Compound, Space group, Functional, Remark, Calculated least direct gap [eV]
Nd3OsO7, Cmcm, HSE06 hybrid DFT, 4f levels left out, 2.50